{"compound": "tetragonal AuPd3Sr2As4", "space_group": "P-4m2", "method": "r²SCAN", "R(450 nm) [%]": 33, "R(550 nm) [%]": 47, "R(633 nm) [%]": 57, "R(650 nm) [%]": 59}
{"compound": "trigonal Zn3MgSc2", "space_group": "P-3m1", "method": "r²SCAN", "R(450 nm) [%]": 46, "R(550 nm) [%]": 46, "R(633 nm) [%]": 47, "R(650 nm) [%]": 47}